Computed values

orthorhombic Ca₃Al₂N₄ (#52) was studied in r²SCAN, where its cv at 298 K equals 0.726 J g⁻¹ K⁻¹.